crystal  space group  functional  remark  result
Fe3CoB2  Cmmm  revTPSS  -  unit cell volume (24 atoms) 207.6 Å³
Cd$_{4}$Rh$_{2}$Mn  No. 123  DFT (PBEsol)  -  unit cell volume (Z = 1) 125.6 Å³; volume per atom 17.94 Å³
iron palladium  No. 166  r2SCAN meta-GGA  -  unit cell volume (hexagonal axes, 6 atoms) 82.55 Å³; volume per atom 13.76 Å³
SnMnTl$_{2}$Te$_{4}$  No. 121  DFT (PBEsol)  -  unit cell volume 486.0 Å³; number of formula units Z 2
PbFeO$_{4}$B  No. 62  revPBE  -  unit cell volume (28 atoms) 387.5 Å³
ZrTiGe  No. 25  r2SCAN meta-GGA  -  unit cell volume 110.1 Å³; number of formula units Z 2
cubic perovskite lead(II) titanate  -  DFT (PBE)  -  unit cell volume (5 atoms) 62.51 Å³
CPb$_{9}$  No. 82  r2SCAN meta-GGA  -  unit cell volume 630.1 Å³; number of formula units Z 2; volume per atom 31.50 Å³
alpha-tin(II) oxide  No. 129  vdW-DF2  doubtful: it relaxed to a cell whose proportions differ from the given one's by over 8%  unit cell volume 89.35 Å³; number of formula units Z 2
Zn$_{2}$Si$_{2}$Bi$_{3}$Sb  No. 5  HSE06 hybrid DFT  -  unit cell volume 477.7 Å³; number of formula units Z 2
SrZrAs$_{2}$O$_{8}$  No. 164  r2SCAN meta-GGA  -  unit cell volume (Z = 1) 182.6 Å³; volume per atom 15.22 Å³
manganic oxide  No. 61  r2SCAN+D3  -  unit cell volume (80 atoms) 826.4 Å³